Bi₄O₄Se₃ in Amm2; GW (G₀W₀@r2SCAN); calculated band gap: 1.38 eV
Sr₅As₂S₂ in Cmcm; DFT-r2SCAN; calculated band gap: 1.11 eV